Simulation summary

According to r²SCAN with HSE06 band edges, Zr on La's site in La2SiO5 [C2/c] (site 8f at 0.15 0.12 0.83) has a number of unpaired electrons per defect of charge +1 of 0.00 and a number of unpaired electrons per defect of charge 0 of 1.